DFT results

[r2SCAN+rVV10] C24H18BrCo2KO8 (P-1, triclinic): bulk-to-shear modulus ratio = 2.24, longitudinal wave velocity = 3.71 km/s, vt = 1.96 km/s, vm = 2.19 km/s, TD = 303 K, κph,min = 0.91 W m⁻¹ K⁻¹
[r2SCAN+rVV10] AlAg3Te4 (I-42m, tetragonal) (remark: metallic, and in good metals electrons carry most of the heat): bulk-to-shear modulus ratio = 8.68, longitudinal wave velocity = 3.12 km/s, vt = 0.99 km/s, vm = 1.12 km/s, TD = 107 K, κph,min = 0.29 W m⁻¹ K⁻¹
[r2SCAN+rVV10] Ge3AsP2 (C2/m, monoclinic): bulk-to-shear modulus ratio = 1.32, longitudinal wave velocity = 3.93 km/s, vt = 2.41 km/s, vm = 2.66 km/s, TD = 282 K, κph,min = 0.62 W m⁻¹ K⁻¹
[DFT (r2SCAN)] Sc8Ni2Ag (C2/m) (remark: metallic, and in good metals electrons carry most of the heat): bulk-to-shear modulus ratio = 2.84, longitudinal wave velocity = 4.89 km/s, vt = 2.39 km/s, vm = 2.69 km/s, TD = 290 K, κph,min = 0.71 W m⁻¹ K⁻¹